Calculations on V3GaC in Cmcm with r²SCAN+DMFT at 600 K with a fixed double counting yield a spectral weight on magnetic ions normalised to the total at the poorer edge of the DMFT energy gap, assigned 0 if there is no gap or a broad band sets it of 0.00 % and an electronic heat capacity coefficient by DMFT of 7.10 mJ/(mol K²). With PBEsol+DMFT, we obtain for a (111) film of Mn3Rh (ca. 8 Å thick, outermost manganese exchanged for iron) a γ_el of 52.64 mJ/(mol K²).